Computed values

Compound  Symmetry  Functional  Result
CsGaF₄  P4/mmm  GGA-PBEsol  volume of the conventional unit cell 99.05 Å³; number of formula units Z 1
Cs₂Tl₃NpO₆  C2/m  r²SCAN  volume of the conventional unit cell (24 atoms) 537.6 Å³; volume per atom 22.40 Å³
Sc₂Hf₂O₇  C222₁  HSE  volume of the conventional unit cell (44 atoms) 521.8 Å³
Mg₃MoB₈  P6/mmm  r²SCAN  volume of the conventional unit cell 111.2 Å³; number of atoms in the cell 12
Al₂NAs  P3m1  GGA-PBE  volume of the conventional unit cell 65.18 Å³; number of atoms in the cell 4
RbBr₂F  Cmcm  r2SCAN+rVV10  volume of the conventional unit cell 456.5 Å³; number of formula units Z 4
LiIr₂Ga  Fm3̄m  r²SCAN  volume of the conventional unit cell (Z = 4) 206.2 Å³
CaMg  Cmmm  MACE-MPA-0 (machine-learned potential)  volume of the conventional unit cell 377.3 Å³; number of atoms in the cell 12
KAgPo  P4/nmm  r²SCAN  volume of the conventional unit cell (Z = 2) 196.8 Å³
Sr₃Y₄O₉  R32  r2SCAN+rVV10  volume of the conventional unit cell (hexagonal axes, Z = 3) 767.5 Å³; volume per atom 15.99 Å³
Al₄V₃C₆  R3̄m  GGA-PBEsol  volume of the conventional unit cell (hexagonal axes, Z = 3) 393.4 Å³
Na₃RhPu₃S₈  R3̄m  r²SCAN  volume of the conventional unit cell (hexagonal axes) 1064 Å³; number of formula units Z 3
MgBeSn₂As₄  I4̄  r²SCAN  volume of the conventional unit cell (Z = 2) 397.0 Å³; volume per atom 24.81 Å³
Li₉BiSb₂  Immm  HSE  volume of the conventional unit cell (Z = 2) 424.4 Å³
HfIrGa  Pnma  r²SCAN  volume of the conventional unit cell (Z = 4) 203.3 Å³
Gd2RuGa4Sn2  I4/mmm  r²SCAN  volume of the conventional unit cell 389.0 Å³; number of formula units Z 2
ordered Sn₀.₁₂₅Si₀.₈₇₅C  Cm  r²SCAN  volume of the conventional unit cell 351.1 Å³; number of atoms in the cell 32; volume per atom 10.97 Å³
Rh7Au2  P-31m  SevenNet-l3i5 (machine-learned potential)  volume of the conventional unit cell (9 atoms) 136.4 Å³
ordered Al₀.₇₅In₀.₂₅Se  Pm3̄m  optB88-vdW  volume of the conventional unit cell 185.8 Å³; number of atoms in the cell 8; volume per atom 23.22 Å³
La₂CeTbN₄  P2/m  r²SCAN  volume of the conventional unit cell 134.7 Å³; number of atoms in the cell 8; volume per atom 16.84 Å³
CuAlTe₂  R3̄m  SevenNet-l3i5 (machine-learned potential)  volume of the conventional unit cell (hexagonal axes, 12 atoms) 269.1 Å³
ordered Zn₀.₈Hg₀.₂O  C2/m  SevenNet-0 (machine-learned potential)  volume of the conventional unit cell 235.8 Å³; number of atoms in the cell 20
Sn3Ge12Pb  P3m1  MACE-MPA-0 (machine-learned potential)  volume of the conventional unit cell 425.3 Å³; number of atoms in the cell 16; volume per atom 26.58 Å³
FePt₃  P6₃/mmc  r²SCAN  volume of the conventional unit cell (Z = 2) 117.8 Å³; volume per atom 14.73 Å³